Simulation summary

* EuCd2As2 (P-3m1, trigonal): r²SCAN+rVV10 (remark: the magnetic order is undecided) total magnetic moment per formula unit 6.99 μB
* CdCoNiPb (F-43m, cubic): LDA total magnetic moment per formula unit 0.21 μB
* Cr5AlSi4 (P4/mmm, tetragonal): PBEsol+SOC (remark: another spin order may be lower) total magnetic moment per formula unit 7.50 μB
* Pa15TiN16 (Im-3m, cubic): r²SCAN total magnetic moment per formula unit 0.00 μB
* Y4Ir4B7 (P1): r²SCAN total magnetic moment per formula unit 0.00 μB
* RbMnCl3 (Pm-3m): r²SCAN total magnetic moment per formula unit 0.00 μB
* Zr12CuC8 (R-3m, rhombohedral): r²SCAN (remark: the magnetic order is undecided) total magnetic moment per formula unit 2.22 μB
* NaIrBi (P4/nmm, tetragonal): r²SCAN total magnetic moment per formula unit 0.00 μB
* Be2AlB6 (Immm): r²SCAN+rVV10 total magnetic moment per formula unit 0.00 μB
* Heusler Ni2MnGe (Fm-3m): LDA (VWN) total magnetic moment per formula unit 3.83 μB
* Li2MgO2 (P-3m1, trigonal): r²SCAN total magnetic moment per formula unit 0.00 μB
* LiLaF4 (Amm2): r²SCAN total magnetic moment per formula unit 0.00 μB
* CsY2Te3 (P-3m1, trigonal): GGA-PBE total magnetic moment per formula unit 0.00 μB
* Li18BeZn5P3 (P31m, trigonal): GGA-PBEsol total magnetic moment per formula unit 0.00 μB
* DyRu2SiC (Cmcm, orthorhombic): r²SCAN (remark: 4f moments left out) total magnetic moment per formula unit 0.00 μB
* Cd6FeO8 (I4/mmm, tetragonal): r²SCAN (remark: the magnetic order is undecided) total magnetic moment per formula unit 0.00 μB
* ScPt2Ni (I4/mmm, tetragonal): rev-vdW-DF2 total magnetic moment per formula unit 0.52 μB
* Y6NiCuGe4 (P2/c, monoclinic): r²SCAN total magnetic moment per formula unit 1.88 μB
* Np3O8 (Cmmm): r²SCAN+U total magnetic moment per formula unit 0.00 μB
* Hg2As2PI (C2/c, monoclinic): r²SCAN+rVV10 total magnetic moment per formula unit 0.00 μB
* BaSrCl4 (Pmc21, orthorhombic): r²SCAN+rVV10 total magnetic moment per formula unit 0.00 μB
* Mg2PdO4 (Imma): r²SCAN total magnetic moment per formula unit 0.00 μB
* YTiZn2 (P4/mmm, tetragonal): r²SCAN total magnetic moment per formula unit 0.00 μB
* Cu2PtRuO5 (P-1, triclinic): r²SCAN total magnetic moment per formula unit 0.00 μB